Simulation summary

formula; symmetry; case; functional; remark; result
Ag5Sb3; Cmmm, No. 65; -; r²SCAN; -; density of states at the Fermi energy 0.33 per eV per atom
MoSeTe; P-1, No. 2; -; DFT-LDA; -; DOS near EF (about ±0.4 eV) 0.361 states/eV per atom
Sc4Au2O; I4/mmm, No. 139; -; r²SCAN; -; "λ at the reflectance dip 630 nm; reflectance at the local minimum of the reflection spectrum 42 %"
Na2CeSc2Se6; C2/m; -; r2SCAN+rVV10 shifted to the HSE06 gap; -; "refractive index at 589 nm normal to the ab plane 2.52; refractive index n along [010] at λ = 589 nm 3.08; refractive index along the a axis at 589 nm 3.09"
AgCuRuF6; P42nm; -; r²SCAN; -; net magnetization 0.00 μB/atom
BaCuSb; P6_3/mmc, No. 194; -; r2SCAN, harmonic; -; "maximum phonon frequency (r2SCAN) 168 1/cm; minimum r2SCAN phonon frequency at cell-doubling zone-boundary points (negative if imaginary) 37 1/cm; ω_upper/ω_lower of the lowest phonon gap (r2SCAN, 1 if none) 1; 1D u_rms(Sb) at 0 K (r2SCAN) 0.0387 Å; r2SCAN Sb-projected mean phonon frequency ⟨ω⟩ 109 1/cm; antimony mean force constant ⟨F⟩ calculated with r2SCAN 97 N/m"
MgAuO2; Cmmm, No. 65; -; HSE; -; calculated VBM–CBM gap 0.38 eV
PdSnSe4; P2/m; -; r2SCAN+rVV10; -; V/N 23.1 A^3/atom
RbDyMo2O8; P-3m1, No. 164; -; r²SCAN; 4f levels left out; "energy above the ground-state hull 33 meV per atom; mass per unit volume 3.96 g/cm^3"
W44Mo20O; Cm, No. 8; non-spin-polarized; r²SCAN; -; V/N 15.7 A^3/atom
Ga4GeS4; Pa-3, No. 205; -; r2SCAN+rVV10; -; "G 34 GPa; E 82 GPa"
Ga7P3AsSb3; Cm, No. 8; neutral Ga-site vacancy (VGa) (site 7 of 7), 42-atom supercell, elemental reference states; r2SCAN+D3(BJ); -; formation energy E_f 2.61 eV
TiWPt2Al4; Pmm2, No. 25; -1% isotropic strain within the (001) plane; r²SCAN; -; "longest Pt bond length in the first coordination shell 2.867 Å; perpendicular strain ε⊥ along the (001) normal 0.874 %"
C4H6N11NaO2; C2/c, No. 15; -; r2SCAN+rVV10; elastically unstable; mass per unit volume 1.79 g/cm^3
Hf2InC MAX phase; -; -; PBEsol with spin–orbit coupling; -; "TCR at 300 K 0.38 % per K; electrical resistivity at 77 K 1.9 μΩ-cm; lowest 8 nm nanowire resistivity among the three axes at 300 K 19 μΩ-cm; current-weighted MFP at 300 K 16 nm; Drude relaxation time at 300 K 25 fs; electron thermal conductivity ke at 300 K (WF law) 59 W m⁻¹ K⁻¹"
Zr2Ir2Ga; Immm, No. 71; -; r²SCAN; -; "interband imaginary permittivity ε″ at 3 eV 15; interband imaginary permittivity ε″ at 5 eV 13"
NaBaPdH3; P6_3/mmc, No. 194; (10-11) slab, outermost layer half a plane of Na, subsurface BaH, from the bulk band edges; r²SCAN; -; VBM depth below vacuum 2.61 eV
K2NpGeSe4; P2/m, No. 10; -; r2SCAN+rVV10; -; "a-axis hole effective mass 0.38 m0; hole effective mass along [010] 2.8 m0"
MgCd3S2Se2; Fmm2; -; GGA-PBEsol; -; formation enthalpy -0.78 eV per atom
HoMoB4; Pbam, No. 55; C-for-B substitution (CB), 4h site at (0.11, 0.55, 0.5); HSE; "further charges may be stable; 4f levels left out"; "charge-state transition level (+/0) referenced to the VBM 0.51 eV; donor ionization energy (+/0) 0.00 eV"
GeIr2O7; C222_1, No. 20; -; r2SCAN+rVV10; -; "largest atomic magnetic moment 0.56 μ_B; saturation magnetic polarisation Js 0.00 T; abs(P(EF)) 0.00 %"
Pd3Ta2S8; P-3m1, No. 164; -; r2SCAN+SOC; doubtful; mh* (harmonic average over directions) 3.077 m0
C4H14CaN2O7; P-1, No. 2; free carriers (electrons); HSE06 with spin–orbit coupling; -; "S at carrier concentration 1e+18 cm⁻³ and T = 600 K -710 μV K⁻¹; S at carrier concentration 1e+19 cm⁻³ and T = 600 K -512 μV K⁻¹; S at carrier concentration 1e+20 cm⁻³ and T = 600 K -312 μV K⁻¹; S at carrier concentration 1e+21 cm⁻³ and T = 600 K -106 μV K⁻¹"
CaHgBr2; R-3m, No. 166; (11-20) slab, film thickness 6.2 Å; GGA-PBEsol; -; surface EA 2.29 eV